Calculated properties

Calculations on CuMg4Ni3O8 in C2/m (start: HSE06) with DFT (HSE06) yield a HSE06 starting-point band gap for G0W0 of 3.13 eV.